{"compound": "KLaTi2O6", "space_group": "No. 123", "method": "SevenNet-0 (machine-learned potential)", "unit cell volume [Å³]": 122.2, "number of formula units Z": 1}